DFT results

Formula & Space group & System & Functional & Remark & Result \\
\hline
Al3Ni2Mg2 & C2/m, No. 12 & - & r2SCAN & - & ħω_p (intraband, unscreened) 5.35 eV; minimum Drude plasma frequency over polarization directions 3.87 eV; lowest plasmon energy 15.59 eV; solar absorptance α_s (opaque) 38 %; T_lum (film thickness 10 nm) 20 %; energy width ΔE of the hyperbolic window 0.00 eV \\
W2MoSe6 & P3m1 & - & r2SCAN and r2SCAN+rVV10 & signs depend on the cell's orientation & electro-optical coefficient r33 -0.14 pm/V; electro-optical coefficient r51 0.03 pm/V; electro-optical coefficient r13 0.02 pm/V; electro-optical coefficient r22 0.01 pm/V \\
NaCd2AlS4 & I-42m & - & HSE06 & - & calculated minimum direct band gap 3.11 eV; calculated energy gap including spin-orbit interaction 3.06 eV \\
Sn3Zn4Sr2Ge & P-4m2, No. 115 & - & r2SCAN & - & interband part of Im ε(ω) at a photon energy of 0.5 eV 39; interband part of Im ε(ω) at a photon energy of 0.75 eV 19; interband part of Im ε(ω) at a photon energy of 1 eV 12; interband part of Im ε(ω) at a photon energy of 1.25 eV 8.8; interband part of Im ε(ω) at a photon energy of 1.5 eV 10; interband part of Im ε(ω) at a photon energy of 2 eV 25 \\
Ga3Ca2 & Cmcm, No. 63 & - & r2SCAN & - & compression modulus 44 GPa \\
Ge4Se3Te & Pm & +1.6% uniaxial strain along [010] & optPBE-vdW & - & direction-averaged hole mass m_h (harmonic mean) 0.469 m0; E(ε) − E(0) 0.777 meV/atom; uniaxial stress (+ tensile, − compressive) 0.587 GPa \\
BP(110) (zinc blende type)/Co(0001) interface & - & - & r2SCAN+rVV10 & - & metal–substrate distance 1.75 Å \\
AlPdYb & Pnma, No. 62 & - & r2SCAN & - & interband part of Im ε(ω) at a photon energy of 3 eV 8.7; interband part of Im ε(ω) at a photon energy of 5 eV 4.6 \\